Computed values

When orthorhombic tridymite (SiO2) (space group C2221, orthorhombic) is calculated with PBE, the volume of the unit cell (Z = 8) is 377.4 Å³.

When SnGeSb4Te8 (space group Cm, monoclinic) is calculated with LDA, the volume of the unit cell is 855.8 Å³ and the number of formula units Z is 2.

When SnTiBa2O6 (space group P4mm, tetragonal) is calculated with rigid-ion Morse (force field) (remark: doubtful), the volume of the unit cell (10 atoms) is 134.2 Å³.

When RuCuBi2O6 (space group R3) is calculated with AM05 (remark: not the ground state; doubtful: this method may have relaxed the cell to another structure than the given one), the volume of the unit cell (hexagonal axes) is 375.7 Å³ and the number of formula units Z is 3.

We ran PET-OMAD-S (machine-learned potential) on AlGa4N2As3 (space group R3m, rhombohedral) and found that its volume of the unit cell (hexagonal axes) is 528.0 Å³ and its number of atoms in the cell is 30.

When CdZnTe2 (space group I-42d) is calculated with HSE06+D3, the volume of the unit cell is 485.3 Å³, the number of formula units Z is 4 and the volume per atom is 30.33 Å³.

When HgCaBaCl6 (space group P-31c, trigonal) is calculated with r2SCAN+rVV10, the volume of the unit cell (18 atoms) is 548.1 Å³.

When Pb3Si3N8 (space group C2, monoclinic) is calculated with PBEsol, the volume of the unit cell (28 atoms) is 361.7 Å³ and the volume per atom is 12.92 Å³.